Computed values

We ran r2SCAN+U on Rb2Cu3PdF12 (R-3m) and found that its unsigned quadrupole coupling constant (QCC) of Cu is 114 MHz and its highest Cu NQR frequency is 57.2 MHz.
When ScHfZr<sub>2</sub> (#160) is calculated with r²SCAN, the unsigned quadrupole coupling constant (QCC) of Hf is 1047 MHz and the highest Hf NQR frequency is 224 MHz.
We ran r²SCAN on LaNiAuSn<sub>2</sub> (#129) and found that its unsigned quadrupole coupling constant (QCC) of Ni is 5.11 MHz and its highest Ni NQR frequency is 2.55 MHz.
We ran r²SCAN on Ti<sub>2</sub>RuRh<sub>9</sub> (#123) and found that its unsigned quadrupole coupling constant (QCC) of Ru is 3.19 MHz and its highest Ru NQR frequency is 0.958 MHz.
We ran r²SCAN on Mo<sub>4</sub>MnSi<sub>3</sub> (#140) and found that its unsigned quadrupole coupling constant (QCC) of Mn is 33.0 MHz and its highest Mn NQR frequency is 9.90 MHz.
When CrMnFe<sub>2</sub> (#71) is calculated with r²SCAN, the unsigned quadrupole coupling constant (QCC) of Mn is 35.5 MHz, the highest Mn NQR frequency is 9.84 MHz, the zz component of the Fe electric-field-gradient tensor in its principal axis system is 3.78 ×10²¹ V/m² and the asymmetry parameter η of the Fe EFG tensor is 0.49.
When Rb<sub>3</sub>CuS<sub>2</sub> (#167) is calculated with r2SCAN+rVV10, the unsigned quadrupole coupling constant (QCC) of Cu is 59.5 MHz, the highest Cu NQR frequency is 29.7 MHz, the zz component of the S electric-field-gradient tensor in its principal axis system is 4.19 ×10²¹ V/m², the asymmetry parameter η of the S EFG tensor is 0.00, the unsigned quadrupole coupling constant (QCC) of S is 7.03 MHz and the highest S NQR frequency is 3.51 MHz.
When Sc<sub>3</sub>ZnN (#63) is calculated with r²SCAN, the unsigned quadrupole coupling constant (QCC) of N is 0.153 MHz and the highest N NQR frequency is 0.142 MHz.
When Ru<sub>3</sub>AlGe<sub>2</sub> (#65) is calculated with r²SCAN, the unsigned quadrupole coupling constant (QCC) of Ge is 6.55 MHz and the highest Ge NQR frequency is 1.09 MHz.
When Li<sub>4</sub>SrN<sub>2</sub> (#141) is calculated with r²SCAN, the unsigned quadrupole coupling constant (QCC) of N is 0.297 MHz and the highest N NQR frequency is 0.288 MHz.
When BaGa2O3S (Imm2) is calculated with r²SCAN, the unsigned quadrupole coupling constant (QCC) of S is 14.7 MHz and the highest S NQR frequency is 8.07 MHz.
We ran r2SCAN+rVV10 on NH<sub>4</sub>Gd(C<sub>2</sub>O<sub>4</sub>)<sub>2</sub>·H<sub>2</sub>O (#13) and found that its unsigned quadrupole coupling constant (QCC) of Gd is 120 MHz and its highest Gd NQR frequency is 63.5 MHz.
We ran r2SCAN+rVV10 on trigonal KUTaS₆ (P312, trigonal) and found that its unsigned quadrupole coupling constant (QCC) of S is 4.37 MHz and its highest S NQR frequency is 2.33 MHz.
We ran r²SCAN on tetragonal Ti₂VGaC (P4/mmm, tetragonal) and found that its unsigned quadrupole coupling constant (QCC) of V is 18.0 MHz, its highest V NQR frequency is 3.85 MHz, its zz component of the Ga electric-field-gradient tensor in its principal axis system is -0.47 ×10²¹ V/m², its asymmetry parameter η of the Ga EFG tensor is 0.00, its unsigned quadrupole coupling constant (QCC) of Ga is 1.95 MHz and its highest Ga NQR frequency is 0.975 MHz.
We ran r²SCAN on La<sub>2</sub>Pd<sub>4</sub>ZnGe<sub>3</sub> (#115) and found that its unsigned quadrupole coupling constant (QCC) of Zn is 9.65 MHz and its highest Zn NQR frequency is 2.90 MHz.
We ran r²SCAN on La<sub>2</sub>Rh<sub>4</sub>Ge<sub>3</sub>As (#115) and found that its unsigned quadrupole coupling constant (QCC) of As is 68.1 MHz and its highest As NQR frequency is 34.1 MHz.
When SrZnHf2N4 (Cmcm) is calculated with r²SCAN, the unsigned quadrupole coupling constant (QCC) of Zn is 8.98 MHz, the highest Zn NQR frequency is 2.52 MHz, the zz component of the Hf electric-field-gradient tensor in its principal axis system is 8.29 ×10²¹ V/m², the asymmetry parameter η of the Hf EFG tensor is 0.41, the unsigned quadrupole coupling constant (QCC) of Hf is 676 MHz and the highest Hf NQR frequency is 142 MHz.
When ZnTiSb2O6 (Pm) is calculated with r²SCAN, the unsigned quadrupole coupling constant (QCC) of Ti is 24.8 MHz and the highest Ti NQR frequency is 5.32 MHz.
When Rb<sub>3</sub>K<sub>3</sub>Te<sub>2</sub>S<sub>4</sub> (#189) is calculated with r2SCAN+rVV10, the unsigned quadrupole coupling constant (QCC) of K is 1.49 MHz, the highest K NQR frequency is 0.752 MHz, the zz component of the Te electric-field-gradient tensor in its principal axis system is 85.8 ×10²¹ V/m², the asymmetry parameter η of the Te EFG tensor is 0.00, the zz component of the S electric-field-gradient tensor in its principal axis system is 28.6 ×10²¹ V/m² and the asymmetry parameter η of the S EFG tensor is 0.00.
We ran r²SCAN on MnCo<sub>4</sub>Ge<sub>6</sub> (#121) and found that its unsigned quadrupole coupling constant (QCC) of Co is 27.3 MHz and its highest Co NQR frequency is 5.82 MHz.
When ZrCo<sub>6</sub>Ge<sub>6</sub> (#191) is calculated with r²SCAN, the unsigned quadrupole coupling constant (QCC) of Co is 10.9 MHz and the highest Co NQR frequency is 2.14 MHz.
When Cu<sub>2</sub>InGaS<sub>4</sub> (#82) is calculated with r²SCAN, the unsigned quadrupole coupling constant (QCC) of Ga is 1.45 MHz, the highest Ga NQR frequency is 0.723 MHz, the zz component of the S electric-field-gradient tensor in its principal axis system is -6.85 ×10²¹ V/m², the asymmetry parameter η of the S EFG tensor is 0.77, the unsigned quadrupole coupling constant (QCC) of S is 11.5 MHz and the highest S NQR frequency is 6.29 MHz.
We ran r²SCAN on LaGdO<sub>2</sub>Te (#107) and found that its unsigned quadrupole coupling constant (QCC) of Gd is 550 MHz, its highest Gd NQR frequency is 275 MHz, its zz component of the O electric-field-gradient tensor in its principal axis system is -1.14 ×10²¹ V/m², its asymmetry parameter η of the O EFG tensor is 0.03, its unsigned quadrupole coupling constant (QCC) of O is 0.703 MHz and its highest O NQR frequency is 0.211 MHz.
We ran r²SCAN on LiBa3PtO6 (R-3c) and found that its unsigned quadrupole coupling constant (QCC) of Ba is 62.5 MHz, its highest Ba NQR frequency is 33.7 MHz, its zz component of the O electric-field-gradient tensor in its principal axis system is 10.8 ×10²¹ V/m², its asymmetry parameter η of the O EFG tensor is 0.00, its unsigned quadrupole coupling constant (QCC) of O is 6.66 MHz and its highest O NQR frequency is 2.00 MHz.
We ran r2SCAN+U on LiLaNpO5 (C2/c) and found that its unsigned quadrupole coupling constant (QCC) of La is 167 MHz and its highest La NQR frequency is 35.6 MHz.
We ran r²SCAN on NbVNiIr (#47) and found that its unsigned quadrupole coupling constant (QCC) of V is 1.36 MHz, its highest V NQR frequency is 0.292 MHz, its zz component of the Ni electric-field-gradient tensor in its principal axis system is -2.12 ×10²¹ V/m², its asymmetry parameter η of the Ni EFG tensor is 0.10, its unsigned quadrupole coupling constant (QCC) of Ni is 8.31 MHz and its highest Ni NQR frequency is 4.16 MHz.
When TaPd5Al (P4/mmm) is calculated with r²SCAN, the unsigned quadrupole coupling constant (QCC) of Al is 0.767 MHz and the highest Al NQR frequency is 0.230 MHz.
We ran r²SCAN on BaZn<sub>2</sub>(SeO<sub>3</sub>)<sub>2</sub>Cl<sub>2</sub> (#166) and found that its unsigned quadrupole coupling constant (QCC) of Zn is 1.53 MHz, its highest Zn NQR frequency is 0.460 MHz, its zz component of the Se electric-field-gradient tensor in its principal axis system is -34.5 ×10²¹ V/m², its asymmetry parameter η of the Se EFG tensor is 0.00, its zz component of the Cl electric-field-gradient tensor in its principal axis system is 12.1 ×10²¹ V/m² and its asymmetry parameter η of the Cl EFG tensor is 0.00.
When Sr6Sb2N (P21/c) is calculated with r2SCAN+rVV10, the unsigned quadrupole coupling constant (QCC) of N is 0.074 MHz and the highest N NQR frequency is 0.059 MHz.
When Cs<sub>2</sub>Rb<sub>3</sub>InCl<sub>6</sub> (#12) is calculated with r2SCAN+rVV10, the unsigned quadrupole coupling constant (QCC) of In is 14.1 MHz and the highest In NQR frequency is 2.24 MHz.
When NiMn<sub>2</sub>Te<sub>4</sub> (#12) is calculated with r²SCAN, the unsigned quadrupole coupling constant (QCC) of Mn is 2.73 MHz and the highest Mn NQR frequency is 0.795 MHz.
When Nb<sub>3</sub>Ir<sub>2</sub>In<sub>3</sub> (#189) is calculated with r²SCAN, the unsigned quadrupole coupling constant (QCC) of In is 212 MHz and the highest In NQR frequency is 34.5 MHz.